| Crystal | Space group | Theory | Result |
|---|---|---|---|
| monoclinic Cu₂ZnSiTe₂S₂ | No. 5 | HSE06 with spin–orbit coupling | relaxation-time-normalized electrical conductivity of the undoped crystal at 900 K 0.00019 ×10¹⁸ per Ω m s |
| Pt5TlAs | P4/mmm | HSE06 with spin–orbit coupling | σa/τ (undoped, 300 K) 150 ×10¹⁸ per Ω m s; σa/τ (undoped, 600 K) 150 ×10¹⁸ per Ω m s; σa/τ (undoped, 900 K) 160 ×10¹⁸ per Ω m s; intrinsic σ/τ along c at room temperature 250 ×10¹⁸ per Ω m s; intrinsic σ/τ along c at 600 K 250 ×10¹⁸ per Ω m s; intrinsic σ/τ along c at 900 K 250 ×10¹⁸ per Ω m s |